Computed values

crystal & space group & method & result \\
\hline
Ta3Al5 & Cmmm & r2SCAN meta-GGA & elastic constant (C44) 127 GPa; elastic constant (C55) 141 GPa; elastic constant (C66) 72.6 GPa \\
intermetallic TaZn8 & I4/mmm & r2SCAN meta-GGA & elastic constant (C11) 178 GPa; elastic constant (C12) 82.5 GPa; elastic constant (C13) 84.1 GPa; elastic constant (C33) 168 GPa; elastic constant (C44) 60.9 GPa; elastic constant (C66) 35.1 GPa \\
Mn2Pt9Ag & P4/mmm & r2SCAN meta-GGA & elastic constant (C11) 293 GPa; elastic constant (C12) 192 GPa; elastic constant (C13) 186 GPa; elastic constant (C33) 297 GPa; elastic constant (C44) 94.8 GPa; elastic constant (C66) 102 GPa \\
intermetallic YRhPd4 & Cmmm & r2SCAN meta-GGA & elastic constant (C11) 236 GPa; elastic constant (C12) 128 GPa; elastic constant (C13) 99.3 GPa; elastic constant (C22) 250 GPa; elastic constant (C23) 104 GPa; elastic constant (C33) 290 GPa \\
strontium platinum silicide (Sr4Pt3Si) & Pmm2 & r2SCAN meta-GGA & elastic constant (C11) 77.5 GPa; elastic constant (C12) 36.7 GPa; elastic constant (C13) 40.2 GPa; elastic constant (C22) 70.9 GPa; elastic constant (C23) 35.8 GPa; elastic constant (C33) 67.0 GPa \\
lithium manganese oxide (LiMn2O4) & C2/m & r2SCAN+U & elastic constant (C44) 49.3 GPa; elastic constant (C55) 64.1 GPa; elastic constant (C66) 68.8 GPa; elastic constant (C15) -13.4 GPa; elastic constant (C25) 11.7 GPa; elastic constant (C35) -1.9 GPa \\
intermetallic MgMoFe4 & F-43m & r2SCAN meta-GGA & elastic constant (C11) 232 GPa; elastic constant (C12) 90.9 GPa; elastic constant (C44) 105 GPa \\
yttrium magnesium titanium sulfide (YMg2Ti3S8) & R-3m & r2SCAN meta-GGA & elastic constant (C11) 111 GPa; elastic constant (C12) 49.7 GPa; elastic constant (C13) 53.3 GPa; elastic constant (C33) 145 GPa; elastic constant (C44) 26.1 GPa; elastic constant (C14) 8.8 GPa \\
strontium iron fluoride (SrFeF5) & C2/c & r2SCAN+U & elastic constant (C46) -12.2 GPa \\
intermetallic ScAg5Zn6 & Immm & r2SCAN meta-GGA & elastic constant (C11) 122 GPa; elastic constant (C12) 82.4 GPa; elastic constant (C13) 84.7 GPa; elastic constant (C22) 110 GPa; elastic constant (C23) 97.4 GPa; elastic constant (C33) 115 GPa \\
Pd5GeP & P4/mmm & r2SCAN meta-GGA & elastic constant (C11) 232 GPa; elastic constant (C12) 175 GPa; elastic constant (C13) 137 GPa; elastic constant (C33) 229 GPa; elastic constant (C44) 45.6 GPa; elastic constant (C66) 72.1 GPa \\
niobium palladium sulfide (Nb2PdS5) & C2/m & r2SCAN meta-GGA & elastic constant (C11) 74.9 GPa; elastic constant (C12) 32.7 GPa; elastic constant (C13) 19.5 GPa; elastic constant (C22) 205 GPa; elastic constant (C23) 42.8 GPa; elastic constant (C33) 165 GPa \\
LaBi2Cu2O4Se2 & I4/mmm & r2SCAN+rVV10 & elastic constant (C11) 148 GPa; elastic constant (C12) 72.3 GPa; elastic constant (C13) 39.5 GPa; elastic constant (C33) 86.0 GPa; elastic constant (C44) 29.6 GPa; elastic constant (C66) 56.7 GPa \\
C10H8N6O4Tl2 & P2_1/c & r2SCAN+rVV10 & elastic constant (C46) -4.0 GPa \\
intermetallic Mg4IrIn3 & P4/mmm & r2SCAN meta-GGA & elastic constant (C11) 109 GPa; elastic constant (C12) 35.0 GPa; elastic constant (C13) 47.9 GPa; elastic constant (C33) 61.2 GPa; elastic constant (C44) 17.2 GPa; elastic constant (C66) 41.7 GPa \\
RbNa3Li12Si4O16 & I4/m & r2SCAN meta-GGA & elastic constant (C11) 117 GPa; elastic constant (C12) 57.3 GPa; elastic constant (C13) 51.9 GPa; elastic constant (C33) 142 GPa; elastic constant (C44) 44.7 GPa; elastic constant (C66) 54.6 GPa \\